HSE06 with spin-orbit coupling run on GeP4Rb4Se12 in Pca21, #29, geometry: r2SCAN-rVV10 finished: calculated band gap = 2.20 eV; vs experiment: GeP4Rb4Se12 (orthorhombic): band gap = 2.0 eV